compound; symmetry; method; result
Pt3Ag2 intermetallic; P-3m1; r2SCAN; formation energy per atom -0.04 eV/atom
C16H20FeN14S2; P-1; HSE06; calculated band gap 4.08 eV
Mg3Au2Al7 intermetallic; R-3m; r2SCAN; "number of electrons in occupied 5d states per Au atom 9.6; DOS-weighted average of E − EF over occupied Au 5d states -6.00 eV; number of electrons in occupied 3p states per Al atom 2.6; DOS-weighted average of E − EF over occupied Al 3p states -3.99 eV"
barium copper oxide Ba2Cu3O5; Cmmm; HSE06; mean atomic volume 15.0 Å³/atom